compound & space group & method & electron effective mass [m_e] \\
\hline
TlGaSiF6 & P3m1 & DFT-r2SCAN & 1.90 \\